Calculated properties

crystal & space group & functional & remark & result \\
\hline
FePd7Cu4 & P-3m1 & r²SCAN & - & magnetic moment 0.00 μB per formula unit \\
AgAsBa$_2$Pb$_2$Te$_3$ & #187 & r2SCAN+rVV10 & - & magnetic moment per formula unit 0.00 μB \\
BeMoNi & #63 & r²SCAN & - & magnetic moment per formula unit 0.00 μB \\
Co$_6$P$_4$Sc & #187 & r²SCAN & - & total magnetic moment 0.00 μB per formula unit \\
Li2BaSnS4 & I-42m & r2SCAN+rVV10 & - & magnetic moment per formula unit 0.00 μB \\
FeB-type GeZr & - & r²SCAN & - & total magnetic moment per formula unit 0.00 μB \\
Co$_2$F$_8$KLu & #97 & r²SCAN & another spin order may be lower & net moment 6.0 μB/formula unit \\
AgInS$_4$Si & #82 & r²SCAN & - & total spin moment 0.00 μB per formula unit \\